Calculated properties

- BiMgTiP3O12 in R3c, rhombohedral: r2SCAN energy above the ground-state hull 102 meV/atom, cohesive energy per atom 5.41 eV atom⁻¹, calculated density 4.22 g/cm3, formation energy E$_f$ calculated with spin–orbit coupling (SOC) -2.442 eV atom⁻¹
- NaAg$_2$AsCl$_6$ in R3, rhombohedral: r2SCAN+rVV10 energy above the ground-state hull 62 meV/atom, cohesive energy per atom 2.84 eV atom⁻¹, calculated density 3.72 g/cm3
- BaTe in P6$_3$/mmc, hexagonal: r2SCAN+rVV10 energy above the ground-state hull 81 meV/atom, cohesive energy per atom 4.40 eV atom⁻¹, calculated density 5.04 g/cm3, formation energy E$_f$ calculated with spin–orbit coupling (SOC) -2.026 eV atom⁻¹ [expt.: BaTe (Fm-3m): cohesive energy = 707 kJ/mol (heats of formation), density = 5.13 g/cm³ (298 K), formation enthalpy = -64.4 kcal/mol, or -1.4 eV/atom (298 K)]
- Ba$_4$SrMn$_2$O$_9$ in P321, trigonal: r2SCAN+U energy above the ground-state hull 0.0 meV/atom, calculated density 5.93 g/cm3
- C26H28CdN4O8 in P-1: r2SCAN+rVV10 energy above the ground-state hull 161 meV/atom, cohesive energy per atom 4.93 eV atom⁻¹, calculated density 1.69 g/cm3
- SrCaAuSb in F$\bar{4}$3m, cubic: r2SCAN+rVV10 energy above the ground-state hull 47 meV/atom, cohesive energy per atom 3.71 eV atom⁻¹, calculated density 6.63 g/cm3, formation energy E$_f$ calculated with spin–orbit coupling (SOC) -1.001 eV atom⁻¹
- RbLu$_2$CuSeS$_3$ in Cmcm, orthorhombic: r2SCAN energy above the ground-state hull 9 meV/atom, cohesive energy per atom 4.88 eV atom⁻¹, calculated density 6.06 g/cm3
- KTlPaBr$_6$ in P$\bar{3}$1c, trigonal: r2SCAN+rVV10 energy above the ground-state hull 45 meV/atom, cohesive energy per atom 3.71 eV atom⁻¹, calculated density 4.53 g/cm3, formation energy E$_f$ calculated with spin–orbit coupling (SOC) -1.570 eV atom⁻¹
- V$_5$O$_6$(BO$_3$) in Cmc2$_1$, orthorhombic: r2SCAN+U energy above the ground-state hull 83 meV/atom, calculated density 3.50 g/cm3
- BaCo$_2$Si$_2$O$_7$ in C2/c, monoclinic: r2SCAN+U energy above the ground-state hull 0.0 meV/atom, calculated density 4.41 g/cm3
- Ba$_2$AlTaO$_6$ in Fm$\bar{3}$m, cubic: r2SCAN energy above the ground-state hull 0.0 meV/atom, cohesive energy per atom 6.57 eV atom⁻¹, calculated density 7.58 g/cm3, formation energy E$_f$ calculated with spin–orbit coupling (SOC) -3.297 eV atom⁻¹
- NH4AgMoS4 in I-4: r2SCAN+rVV10 energy above the ground-state hull 56 meV/atom, cohesive energy per atom 3.66 eV atom⁻¹, calculated density 3.23 g/cm3
- Sr$_2$RhTaO$_6$ in Fm$\bar{3}$m, cubic: r2SCAN energy above the ground-state hull 9 meV/atom, cohesive energy per atom 6.14 eV atom⁻¹, calculated density 7.33 g/cm3, formation energy E$_f$ calculated with spin–orbit coupling (SOC) -2.740 eV atom⁻¹
- GaV$_2$O$_6$ in P4$_2$nm, tetragonal: r2SCAN+U energy above the ground-state hull 60 meV/atom, calculated density 5.05 g/cm3
- MgAuO$_2$ in P$\bar{1}$, triclinic: r2SCAN energy above the ground-state hull 84 meV/atom, cohesive energy per atom 4.19 eV atom⁻¹, calculated density 8.44 g/cm3, formation energy E$_f$ calculated with spin–orbit coupling (SOC) -1.490 eV atom⁻¹
- Zn$_3$InAlSe$_6$ in R3, rhombohedral: r2SCAN+rVV10 energy above the ground-state hull 20 meV/atom, cohesive energy per atom 3.34 eV atom⁻¹, calculated density 5.04 g/cm3
- Ag2GaSbSe4 in I-4: r2SCAN+rVV10 energy above the ground-state hull 125 meV/atom, cohesive energy per atom 3.12 eV atom⁻¹, calculated density 5.47 g/cm3, formation energy E$_f$ calculated with spin–orbit coupling (SOC) -0.244 eV atom⁻¹
- perovskite BaSnO$_3$: r2SCAN energy above the ground-state hull 0.0 meV/atom, cohesive energy per atom 5.23 eV atom⁻¹, calculated density 7.16 g/cm3, formation energy E$_f$ calculated with spin–orbit coupling (SOC) -2.458 eV atom⁻¹ [expt.: density = 7.24 g/cm³]
- LiSc$_2$RuO$_6$ in P2$_1$/c, monoclinic: r2SCAN energy above the ground-state hull 37 meV/atom, cohesive energy per atom 5.93 eV atom⁻¹, calculated density 4.72 g/cm3
- Cu$_3$TaNbO$_8$ in P1, triclinic: r2SCAN+U energy above the ground-state hull 20 meV/atom, calculated density 6.57 g/cm3, formation energy E$_f$ calculated with spin–orbit coupling (SOC) -2.026 eV atom⁻¹
- BaWO$_4$ in Cmcm, orthorhombic: r2SCAN energy above the ground-state hull 109 meV/atom, cohesive energy per atom 6.33 eV atom⁻¹, calculated density 7.53 g/cm3, formation energy E$_f$ calculated with spin–orbit coupling (SOC) -2.757 eV atom⁻¹ [expt.: BaWO4 (I41/a): formation enthalpy = -402 kcal/mol (298 K); BaWO4 (tetragonal, I41/a): density = 6.4 g/cm³]
- Mg4FeO5 in P-1: r2SCAN+U energy above the ground-state hull 11 meV/atom, calculated density 4.08 g/cm3
- PtGeAs in Pbca, orthorhombic: r2SCAN energy above the ground-state hull 0.0 meV/atom, cohesive energy per atom 4.61 eV atom⁻¹, calculated density 10.54 g/cm3, formation energy E$_f$ calculated with spin–orbit coupling (SOC) -0.460 eV atom⁻¹
- Li$_6$MnFe(CO$_3$)$_2$(PO$_4$)$_2$ in Pm, monoclinic: r2SCAN+U energy above the ground-state hull 57 meV/atom, calculated density 2.86 g/cm3